Simulation summary

CsGaSe3 (Cc, monoclinic) | DFT-PBEsol | effective mass of electrons 0.76 m_0